compound  theory  remark  n-type SBH [eV]  p-type SBH [eV]
I4/mcm TiSb2(110) on R3c LiTaO3(11-20)  r²SCAN+rVV10 with HSE06 band edges  this method failed a lab check: a barrier's change between two metals on one substrate  0.72  4.53
MnPt (001) [P4/mmm]/Ag2ZnSnS4 (001) [I-42m] stack  r²SCAN+rVV10 with HSE06 band edges  this method failed a lab check: a barrier's change between two metals on one substrate  -0.25  1.58